First-principles data

Calculations on trigonal InMnVF6 in P312 (uniaxial [11-20] strain of -3.6%, laterally clamped) with hybrid DFT (HSE06) yield a magnetic moment of 0.78 μB per atom.
With r2SCAN+rVV10, we obtain for triclinic C13H11NO4 in P-1 a hole effective mass at 10° from the b axis of 6.7 mₑ, a m* of holes at 22° from the normal to (100) of 24 mₑ and an effective mass of holes at an angle of 9° to [10−1] of 40 mₑ.
With r2SCAN + SOC, we obtain for p-type transport in tetragonal CdIn2GeAs4 in I-42m (remark: The undoped crystal's own electrons and holes change the coefficient by 10 μV/K or more up to 10¹⁸ per cm³ at 300 K, up to 10¹⁹ at 600 K and up to 10¹⁹ at 900 K, and the second set's often at heavier doping and lower temperature too. Those values, of which some even have their sign reversed, hang on the gap, and on giving electrons and holes the same relaxation time. r2SCAN usually makes a gap too narrow. HSE06 gives these bands a gap of 0.44 eV) a Seebeck coefficient α for a doping density of 1e+18/cm³ at 300 K of 295 μV K⁻¹, a Seebeck coefficient α for a doping density of 1e+19/cm³ at 300 K of 222 μV K⁻¹, a Seebeck coefficient α for a doping density of 1e+20/cm³ at 300 K of 105 μV K⁻¹ and a Seebeck coefficient α for a doping density of 1e+21/cm³ at 300 K of 41 μV K⁻¹.
Calculations on conduction-band electrons in monoclinic MgMo2O7 in P2_1/c with r2SCAN + SOC yield a largest ratio of power factor to scattering time at 300 K of 12 ×10¹⁰ W/(m K² s), a largest ratio of power factor to scattering time at 600 K of 18 ×10¹⁰ W/(m K² s) and a largest ratio of power factor to scattering time at 900 K of 18 ×10¹⁰ W/(m K² s).
With r2SCAN+U, we obtain for La3NpO7 in P-1 an avg. Bader charge (La) of 2.15 e, an avg. Bader charge (Np) of 2.66 e and an avg. Bader charge (O) of -1.30 e.
Calculations on cubic SrRh4As12 in Im-3 with DFT (r2SCAN) yield a TCR at 300 K of 0.37 % per K, a volume resistivity at 77 K of 22 μΩ-cm, a lowest 8 nm nanowire resistivity among the three axes at 300 K of 190 μΩ-cm, a current-weighted electron mean free path at 300 K of 3.3 nm, a τ_Drude (300 K) of 6.7 fs and a κ_e (Wiedemann–Franz, 300 K) of 4.8 W/m·K.
With DFT (r2SCAN), we obtain for orthorhombic Ba2Ag2ZnO2Se2 in Cmce an energy separation ΔE to the next valence band of 0.00 eV.
With DFT (LDA), we obtain for rhombohedral WS2 (under +3.6% shear between [11-20] and [1-100]) a lowest Γ-point phonon frequency excluding acoustic modes (imaginary reported as negative) of 297.3 1/cm.